DFT results

Formula & Space group & Method & Interband ε2 (0.5 eV) & Interband ε2 (0.75 eV) & Interband ε2 (1 eV) & Interband ε2 (1.25 eV) & Interband ε2 (1.5 eV) & Interband ε2 (2 eV) \\
\hline
PSb6Ti10 & P-31m & r2SCAN meta-GGA & 66 & 47 & 46 & 32 & 22 & 15 \\